With r2SCAN + spin-orbit coupling, we obtain for Ti$_{2}$MnAu in P4/mmm a local orbital moment on Ti for spin quantisation along the c axis of 0.001 μ_B.
With r2SCAN + spin-orbit coupling, we obtain for Pd2NiAl in Fmmm an orbital moment μ$_{L}$ of Ni for b-axis magnetisation of 0.043 μ_B.
With r2SCAN + spin-orbit coupling, we obtain for TiNbMoCo in F-43m a local orbital moment on Mo for spin quantisation along the c axis of -0.002 μ_B, a local orbital moment on Co for spin quantisation along the c axis of 0.050 μ_B, a m$_{L}$(Mo) with spins along the a direction of -0.003 μ_B and a m$_{L}$(Co) with spins along the a direction of 0.050 μ_B.
Calculations on LiTlMnI4 in I-4 with r2SCAN + spin-orbit coupling yield a local orbital moment on Mn for spin quantisation along the c axis of 0.030 μ_B.
With r2SCAN + spin-orbit coupling, we obtain for V$_{2}$FeNi$_{6}$ in C2/m an orbital moment μ$_{L}$ of V for b-axis magnetisation of -0.005 μ_B.
With r2SCAN + spin-orbit coupling, we obtain for Zr$_{4}$FeCo$_{3}$ in I4/mmm a local orbital moment on Fe for spin quantisation along the c axis of 0.022 μ_B.
Calculations on Ba2CrH6 in Fm-3m with r2SCAN + spin-orbit coupling yield a m$_{L}$(Cr) with spins along the a direction of -0.021 μ_B.
Calculations on iron cobalt gold nitride (FeCo2AuN) in #123 with r2SCAN + spin-orbit coupling yield a local orbital moment on N for spin quantisation along the c axis of 0.003 μ_B.
With r2SCAN + spin-orbit coupling, we obtain for VFeRh2 in I4/mmm a local orbital moment on V for spin quantisation along the c axis of -0.008 μ_B and a m$_{L}$(V) with spins along the a direction of -0.007 μ_B.
With r2SCAN + spin-orbit coupling, we obtain for MoCrAl in I4mm a local orbital moment on Cr for spin quantisation along the c axis of -0.010 μ_B.
Calculations on Y$_{12}$Co$_{6}$Pb in Im$\bar{3}$ with r2SCAN + spin-orbit coupling yield a m$_{L}$(Y) with spins along the a direction of -0.004 μ_B and a m$_{L}$(Co) with spins along the a direction of 0.044 μ_B.
With r2SCAN + spin-orbit coupling, we obtain for MnOF in Imma an orbital moment per Mn atom for M ∥ [0 1 −0.02] of -0.022 μ_B.